Calculated properties

PdPt2Se4 (space group Fd-3m)
functional: r2SCAN
intensity reflection coefficient at 450 nm: 43 %
intensity reflection coefficient at 550 nm: 56 %
intensity reflection coefficient at 633 nm: 56 %
intensity reflection coefficient at 650 nm: 56 %

La2Pu2O7 (space group Fd-3m, No. 227)
functional: r2SCAN
energy above the convex hull: 19 meV per atom
cohesive energy: 6.72 eV/atom
volumetric mass density: 8.44 g/cm^3
ΔE_f with SOC: -3.637 eV/atom

Y6IrBi2 (space group P-62m, No. 189)
functional: r2SCAN+rVV10
Ir magnetic moment: 0.12 μ_B

L21 FeCo2Ga, (110) slab, 6.0 Å thick
functional: PBEsol
magnetic moment: 1.24 Bohr magnetons per atom

beta-Si3N4 (space group P63/m), vacancy of Si next to interstitial O
functional: HSE06
remark: v_Si–O_i can rearrange into a lower defect
net spin magnetic moment m_s at defect charge +3: 1 μ_B
net spin magnetic moment m_s at defect charge -3: 1 μ_B

AgCu2PSe4 (space group I-42m, No. 121), absolute temperature 300 K
functional: r2SCAN
median mean free path (MFP) of heat-conducting phonons: 4.1 nm
median velocity of the phonons responsible for heat conduction: 1.4 km/s
median relaxation time of heat-carrying phonons: 2.8 ps

GaTaO4 (space group C2/m)
functional: r2SCAN
electron effective mass m_e* at 13° from a: 1.2 m_0
electron effective mass along b: 1.3 m_0
effective mass of electrons at an angle of 13° to the normal of the ab plane: 6.3 m_0

ScInNb2S8 (space group P2, No. 3)
functional: MACE-MPA-0+D3(BJ) (machine-learned potential)
bulk modulus: 72 GPa